Calculated properties

Compound; Space group; Theory; Volume of the conventional unit cell (20 atoms) [Å³]
Zr2TeI2; Cm, monoclinic; rev-vdW-DF2; 577.0